DFT results

Formula  Symmetry  Case  Method  Net magnetic moment [μB per atom]
Ag2CuTaS4  P-42m  -  DFT-HSE06  0.00
YbFe2O4  R-3m  -  B3LYP  0.01
Rb2Cu3PaCl12  C2/m  -  r2SCAN+U+rVV10  0.00
GdH3 (gadolinium trihydride)  P63/mmc  -1% equibiaxial strain in (0001)  DFT-r2SCAN  1.75